When NaCdPO4 (sodium cadmium phosphate) (I-4) (-3% equibiaxial strain in (100)) is calculated with DFT (r2SCAN), the minimum optical phonon frequency ω_min at the Γ point (imaginary modes negative) is 95.41 cm-1, the average ε∞ is 2.485 and the polarization-averaged long-wavelength refractive index is 1.576.
We ran DFT (r2SCAN) on the hafnium zirconium oxide Hf2Zr2O (P4/mmm) and found that its minimum optical phonon frequency ω_min at the Γ point (imaginary modes negative) is 110.6 cm-1.
When HgTlAlSeTe3 (P1) is calculated with DFT (PBEsol), the minimum optical phonon frequency ω_min at the Γ point (imaginary modes negative) is 35.83 cm-1.
When GaGeP (P3m1) is calculated with PET-OMat-S (machine-learned potential), the minimum optical phonon frequency ω_min at the Γ point (imaginary modes negative) is 61.22 cm-1.
We ran DFT (PBEsol) on intermetallic TaPtCu4 (F-43m) and found that its minimum optical phonon frequency ω_min at the Γ point (imaginary modes negative) is 100.1 cm-1, its EPC constant λ is 0.566 and its mean free path of electrons at 300 K is 2.642 nm.
When Cu2HgSnSe3Te (Cm) is calculated with DFT (PBEsol), the minimum optical phonon frequency ω_min at the Γ point (imaginary modes negative) is 35.29 cm-1.
When AcZn2PN4 (I-42m) (+1.5% equibiaxial strain in (100)) is calculated with DFT (PBEsol), the minimum optical phonon frequency ω_min at the Γ point (imaginary modes negative) is 140.8 cm-1, the average ε∞ is 6.790 and the polarization-averaged long-wavelength refractive index is 2.606.
When intermetallic PtAg15 (P-6m2) is calculated with PET-OMAD-S (machine-learned potential), the minimum optical phonon frequency ω_min at the Γ point (imaginary modes negative) is 55.11 cm-1.